Computed values

formula	symmetry	system	method	remark	computed band gap [eV]	experiment
AgYTe2	No. 113	-	DD-RSH-CAM with spin-orbit coupling	-	1.5	-
Ru4Al4NiCu	No. 83	-	MS-PBEl	-	0.0	-
ZnCuF5	No. 15	-	HSE06	-	3.0	-
Cu2Sr4O4BrClI2	No. 38	-	HSE06	doubtful	1.3	-
Sc2MnSe2S2	No. 74	-	r²SCAN	-	1.4	-
AgNCO	No. 11	-	M11	-	8.6	-
NdYBr3	C2/m	-	HSE06	4f levels left out	1.1	-
Hg3Cs2S4	No. 72	geometry from r2SCAN plus rVV10 nonlocal correlation	LAK	-	2.5	band gap = 2.81 eV (direct)
BaB2HfO6	R-3	+2% uniaxial strain along [11-20]	HSE06	-	6.5	-
Fe2BP3O12	No. 176	-	BEEF-vdW	-	1.5	-
InAgKBr6	No. 149	-	r²SCAN+rVV10	-	0.0	-
PtMnSe4	No. 2	-	PBEsol+DMFT	-	0.0	-
Hg3Rb2Se4	No. 72	-	HSE06	-	2.1	-
Na2PmErTe4	P2/m	-	HSE06	4f levels left out	1.7	-
PuNaRb2OF5	No. 107	-	HSE06	-	3.7	-
In3Cu2Sr3	No. 12	-	r²SCAN	-	0.0	-
ZnAlGeAs3	Cm	-	HSE06	-	0.8	-
Ga2TlNaTe3	No. 12	-	DD-r²SCANH with spin-orbit coupling	-	1.5	-
LiCdCl3	Pm-3m	-	GW (G₀W₀@PBE)	doubtful: differences from other cells or methods may come from unequal k-meshes, smearings or other settings	4.0	-
MnBa2O3	No. 15	-	HSE06	-	3.5	-
CoTaSe5	No. 63	uniaxial strain ∥ [100]: +2.25%, transverse dimensions constant	r²SCAN+rVV10	-	0.0	-
NbTi7Al16O40	No. 42	-	HSE06	-	0.3	-
Al2CuSe4	No. 121	(101) slab, 14.3 Å thick layer	HSE06	-	0.0	-
RhIr4Al5	P4/mmm	-	r²SCAN	-	0.0	-
K3PoS2	No. 189	-	HSE06	-	0.0	-
Fe2As2O7·2H2O	No. 14	-	HSE06	-	2.5	-
ZnNiSr	No. 12	-	r²SCAN	-	0.0	-
SmOI	P4/nmm	-	r²SCAN+rVV10	4f levels left out	4.0	-
RhCu2Ac3O9	No. 12	-	HSE06	-	1.1	-
MnSn2Se3S3	No. 8	(001) biaxial strain, ε = +1%	LDA	doubtful: the gap is so narrow that the bands may be crossed or inverted	0.0	-
Ba5B3O9Br	No. 4	-	HSE06	-	5.2	-
KAuThTe3	Cmcm	-	r²SCAN+rVV10	-	1.3	-